HSEsol gives cementite (Fe3C) (space group #62) a net magnetic moment of 8.2 μB per formula unit.
r2SCAN+rVV10 gives triclinic Ba9Nb2O(CN2)N8 (space group #2) a net magnetic moment per formula unit of 0.00 μB.
HSE06+SOC gives GdCuO2 (space group P63/mmc) (remark: other calculations of this phase find no net moment) a magnetic moment per formula unit of 6.95 μB.
DFT (PBE) gives trigonal Al2Nb6O11 (space group #164) a total magnetic moment per formula unit of 0.00 μB.